Q: What does derived from HSE06, and from the study of self-trapping (r2SCAN+rVV10, with the carrier's self-interaction removed), with any spin-orbit correction give for Mg4Te3Se [P-4m2, no. 115]?
A: The computed band gap (including any spin-orbit correction) minus the self-trapped hole level depth is 2.07 eV.

Task: estimate the r2SCAN result for HoTl3 [Pm-3m, no. 221].
Answer: R(450 nm) 65 %, R(550 nm) 73 %, R(633 nm) 77 % and R(650 nm) 76 %

Task: estimate the r2SCAN result for YAg4Au [F-43m].
Answer: absorptive part of the interband relative permittivity at 3 eV 9.6 and absorptive part of the interband relative permittivity at 5 eV 4.2

Q: What does r2SCAN+rVV10 with HSE06 band edges give for CoSi(111) deposited on AlN(0001)A (remark: this method failed a lab check: a barrier's change between two metals on one substrate)?
A: The electron barrier height is 2.67 eV and the hole barrier height is 2.98 eV.

Task: estimate the r2SCAN result for TiTa2Rh3 [Cmmm, no. 65].
Answer: worst-axis resistivity scaling figure of merit ρ0 × λ 17.7 ×10⁻¹⁶ Ω m² and spin polarisation of the current -1 %

Task: estimate the HSE06 result for the (010) surface of Ga2NP [Cm] (8.8 Å film).
Answer: computed band gap Eg 1.37 eV

Task: estimate the r2SCAN+SOC result for a (11-20)-oriented Ba2PdGe surface [R3m, no. 160] (9.0-Å-thick slab).
Answer: DOS within ~0.2 eV of EF 0.783 states/eV per atom

Task: estimate the r2SCAN result for Sr3WO6 (tristrontium tungstate) [P2_1/c, no. 14].
Answer: stiffness coefficient c46 -9.8 GPa

Q: What does r2SCAN with the coupling to phonons give for V2InC [P6_3/mmc, no. 194]?
A: The Sommerfeld coefficient γ (r2SCAN, SOC-corrected where applicable) is 7.38 mJ/(mol K²).

Q: What does PBEsol give for Cu5In4 [I4/mmm, no. 139]?
A: The DOS within ~0.2 eV of EF is 0.351 states/eV per atom.

Q: What does r2SCAN+rVV10 give for SnAs4Se7 [P-3m1, no. 164]?
A: The compression modulus is 41 GPa.

Q: What does r2SCAN give for SrMg2Ag2Sn2 [R-3m, no. 166]?
A: The modulus of the magnesium nuclear quadrupole coupling e²Qq/h is 1.71 MHz, the position of the highest-frequency peak in the magnesium NQR spectrum is 0.513 MHz, the electric field gradient (EFG) Vzz at silver nuclei is 7.47 ×10²¹ V/m², the η of the EFG at Ag is 0.00, the electric field gradient (EFG) Vzz at tin nuclei is -1.34 ×10²¹ V/m² and the η of the EFG at Sn is 0.00.

Task: estimate the r2SCAN result for LaNi3Au2 [P6/mmm, no. 191].
Answer: cell volume per atom 16.9 Å^3/atom

Task: estimate the r2SCAN+rVV10 result for C8H16HgN6S2 [C2/c, no. 15].
Answer: conduction-band effective mass 1.90 m_e

Q: What does HSE06 give for YPuI4 [P2/m, no. 10]?
A: The computed band gap Eg is 0.00 eV.

Q: What does r2SCAN give for Sc4MgC2Sb [P-6m2, no. 187]?
A: The N(EF) with SOC is 0.32 per eV per atom.

Task: estimate the r2SCAN result for K3Cu2HgF9 [P-3m1, no. 164].
Answer: magnetization 0.11 T and spin polarisation P(EF) -100 %

Task: estimate the r2SCAN with HSE06 band edges result for the As_O defect in Ba3(BO3)As [P6_3/mmc, no. 194].
Answer: (2+/+) defect level below the bottom of the conduction band 2.26 eV, (0/-) defect level above the top of the valence band 1.03 eV and (0/-) defect level below the bottom of the conduction band 1.26 eV

Q: What does HSE06 give for In2AlN3 [Cmc2_1, no. 36]?
A: The computed Eg (direct) is 2.068 eV.

Task: estimate the r2SCAN result for ZrTi2InN [P4/mmm, no. 123].
Answer: total magnetic moment per atom 0.00 μB per atom

Task: estimate the r2SCAN with HSE06 band edges result for NaCaSiO3(OH) [P2_1, no. 4] (remark: only lower bounds).
Answer: p-type limit of EF − EV 1.64 eV and n-type doping limit below the CBM 2.81 eV

Q: What does r2SCAN give for LaCu2O4 [I4_1/a, no. 88]?
A: The wavenumber shift per unit pressure of the highest-lying mode is 4.5 cm-1/GPa, the Grüneisen constant of the highest-frequency vibration is 1.13, the lowest mode Grüneisen parameter γi, excluding modes below 50 cm-1 is -0.07 and the volumetric elastic modulus is 153 GPa.

Q: What does r2SCAN give for Ni4GeSi [Pnma, no. 62]?
A: The CIE L* is 79, the CIELAB a* is 0.00, the b* (CIELAB color) is 4 and the C* is 4.

Task: estimate the r2SCAN result for Os2SiGe [P2_1, no. 4].
Answer: enthalpy of formation -0.13 eV atom⁻¹

Q: What does r2SCAN give for Ta2NbPd8 [C2/m]?
A: The minimum tantalum–palladium bond distance d_min is 2.66 angstrom and the minimum niobium–palladium bond distance d_min is 2.77 angstrom.

Q: What does r2SCAN give for Fe7Co [Immm, no. 71]?
A: The Co atomic magnetic moment μ(Co) is 1.91 Bohr magnetons.

Q: What does r2SCAN give for Ti4MoBi [C2/m, no. 12]?
A: The mean net atomic charge of Ti from Bader analysis is 0.65 e, the mean net atomic charge of Mo from Bader analysis is -1.37 e and the mean net atomic charge of Bi from Bader analysis is -1.23 e.

Q: What does r2SCAN give for the (211) surface of PdP3 [Im-3] (ending in P over P, P and Pd2P2)?
A: The work function is 4.93 eV.

Task: estimate the r2SCAN result for BaZn4Ga2 [Cmmm, no. 65].
Answer: cell volume per atom 19.7 Å^3/atom

Q: What does r2SCAN give for LiTaO3 [Pnma]?
A: The stiffness coefficient c44 is 70.1 GPa, the stiffness coefficient c55 is 148 GPa and the stiffness coefficient c66 is 41.7 GPa.

Task: estimate the r2SCAN+rVV10 result for SbF5 [C2/c].
Answer: electric field gradient (EFG) Vzz at antimony nuclei 33.3 ×10²¹ V/m², η of the EFG at Sb 0.01, modulus of the antimony nuclear quadrupole coupling e²Qq/h 438 MHz and position of the highest-frequency peak in the antimony NQR spectrum 131 MHz

Q: What does r2SCAN+rVV10 give for amorphous Ti61Bi39 oxide (remark: a learned potential made the glass)?
A: The Cahill–Pohl κ_min at 300 K is 0.82 W m-1 K-1, the high-temperature amorphous limit of thermal conductivity (Cahill–Pohl) is 0.90 W m-1 K-1, the longitudinal speed of sound is 4.42 km s⁻¹ and the shear wave velocity is 2.31 km s⁻¹.